Calculated properties

FeBaSeO6 in No. 149 | PET-OMat-S+D3(BJ) (machine-learned potential) | lowest optical phonon at the zone centre (negative if imaginary): 94.28 cm⁻¹
Sn2BaRb2Te4 in No. 12 | GGA-PBEsol | lowest optical phonon at the zone centre (negative if imaginary): 35.77 cm⁻¹
V3NbPt4 in No. 139 | r²SCAN | lowest optical phonon at the zone centre (negative if imaginary): 70.21 cm⁻¹
Ni5Cr in No. 189 | MACE-MPA-0 (machine-learned potential) | lowest optical phonon at the zone centre (negative if imaginary): 151.5 cm⁻¹